1. CaPdGeSi2 (I4mm): DFT (PBEsol) bulk elastic modulus 94 GPa